Q: What does HSE06 hybrid DFT give for tantalum-site lutetium (LuTa) in Ta28.57O71.43 glass (remark: this method failed its lab check; a learned potential made the glass)?
A: The standard deviation over sites of the transition level above valence band (-1/-2) is 0.46 eV and the standard deviation over sites of the transition level above valence band (0/-2) is 0.36 eV.

Task: estimate the r2SCAN meta-GGA result for La3Pt4P2 [C2/m].
Answer: shear modulus 40.2 GPa, Young's modulus 109 GPa, Poisson ratio 0.35, density 10.7 g/cm³, hydrostatic bulk modulus 118 GPa and universal anisotropy index 0.33